{"compound": "orthorhombic Y₃PdAu", "space_group": "#26", "method": "DFT (r2SCAN)", "volume [Å³/atom]": 24.8}
{"compound": "film of CsCl-type ErMg (110) on antifluorite Rh₂P (110)", "method": "r2SCAN+rVV10", "work per unit area to separate the interface into two free surfaces [J/m2]": 3.87, "minimum atom–atom distance between film and substrate [angstrom]": 2.74, "contact potential V_c [eV]": -1.22}
{"compound": "tetragonal ScPt₅Sb", "space_group": "#123", "method": "DFT (r2SCAN)", "R(450 nm) [%]": 64, "R(550 nm) [%]": 67, "R(633 nm) [%]": 63, "R(650 nm) [%]": 63}
{"compound": "GeSi7", "space_group": "Pmm2", "system": "+2% uniaxial strain along [001]", "method": "GAM", "volume [Å³/atom]": 20.5}
{"compound": "Fm-3m Pd(111) on R-3 ScCl3(0001)", "method": "r2SCAN+rVV10", "remark": "this method failed a lab check: work of separation", "work per unit area to separate the interface into two free surfaces [J/m2]": 0.484}
{"compound": "CaMg2CrN4", "space_group": "Pmn21", "method": "DFT (r2SCAN)", "m*_h,b [m0]": 2.7, "effective hole mass parallel to a [m0]": 2.8, "hole effective mass along the c axis [m0]": 4.1}
{"compound": "monoclinic sodium cuprate(III) (NaCuO₂)", "space_group": "#12", "method": "DFT (r2SCAN)", "C46 [GPa]": 21.1}
{"compound": "cubic BiRhS", "space_group": "#198", "method": "DFT (r2SCAN)", "formation energy per atom [eV per atom]": -0.50}